At the DFT-r2SCAN level, beta-lithium orthovanadate (300 K) shows a phonon thermal conductivity in the a direction inside one 100 nm grain of 11 W/(m·K), a b-axis lattice thermal conductivity of a single 100 nm grain of 7.7 W/(m·K) and an intragranular κ_lat along the c axis (grain size 100 nm) of 13 W/(m·K).

According to DFT-r2SCAN, the La-Pd-Ga compound La3Pd4Ga4 (Immm, no. 71) has a zz component of the Ga electric-field-gradient tensor in its principal axis system of 5.34 ×10²¹ V/m², a Ga-site field-gradient asymmetry parameter of 0.69, a Ga quadrupolar coupling magnitude of 22.1 MHz and a highest Ga NQR frequency of 11.9 MHz.

At the DFT-r2SCAN level, the Y-Ta-Ir-Al compound YTaIr2Al (I-4m2, no. 119) shows a plasma frequency of 3.41 eV, a vF,rms of 2.80 ×10⁵ m/s, a ρλ of 13.8 ×10⁻¹⁶ Ω m², a smallest intraband plasma frequency of 2.86 eV, a largest principal value of ωp of 3.65 eV and a ρλ product along the best axis of 12.2 ×10⁻¹⁶ Ω m².

According to r²SCAN+rVV10, non-crystalline Ge30Sb17Se25S28 (remark: a learned potential made the glass) has a ρ of 4.302 g/cm³, a Young's modulus (Y) of 23.792 GPa, a mean coordination number ⟨r⟩ of 2.797, a bond length averaged over all bonds of 2.451 Å and a per-atom formation energy of -0.166 eV per atom.

At the r²SCAN+rVV10 level, Cs2Pt3Se4 (cesium platinum selenide) (Fmmm, no. 69) shows a total magnetic moment per atom of 0.0 μB/atom.

According to DFT-r2SCAN, keatite (SiO2) (P43212) has a mean Bader basin volume V_Bader of Si of 2.7 Å3 and a mean Bader basin volume V_Bader of O of 19.0 Å3.

According to DFT-PBEsol, the Ni-Au compound NiAu3 (P4/mmm, no. 123) has a lowest zone-center optical phonon frequency (negative if imaginary) of 75.75 cm⁻¹.

At the DFT-r2SCAN level, the (211) surface of ScNiCu2 (Pmmn) (no spin) shows a surface formation energy of 1.8 J/m^2.

At the r²SCAN+rVV10 level, the Ca-Sn-Bi compound CaSn2Bi (P4/mmm, no. 123) shows a hyperbolic spectral bandwidth Δ(ħω) of 0.00 eV and a mean ε2 over 800–2500 nm (interband only, no Drude term) of 56.

According to a hydrogen-like model (on r²SCAN+rVV10's band mass), a hydrogen interstitial (H_i) in Hg3Si4O8 (R-3m, no. 166) (remark: a hydrogen-like estimate) has an acceptor level position above Ev of 0.09 eV and a distance of the deepest charge transition level from the closer band edge of 0.09 eV.

According to r²SCAN+D3(BJ), Ca2Al2Se5 (calcium aluminum selenide) (P-3m1, no. 164) has a lowest zone-center optical phonon frequency (negative if imaginary) of 38.44 cm⁻¹.

According to DFT-r2SCAN, EuVO4 (I41/a) (at 600 K) has a κL of 3.3 W/(m·K), a lattice contribution to thermal conductivity in the isotopically pure limit of 3.3 W/(m·K), a lattice thermal conductivity of a polycrystal with 100 nm grains of 2.7 W/(m·K), a lattice component of thermal diffusivity of 1.1 mm²/s, a volumetric heat capacity at constant volume of 3.09 MJ/(m³ K) and an anharmonic linewidth/frequency (heat-capacity-weighted, %) of 3.5.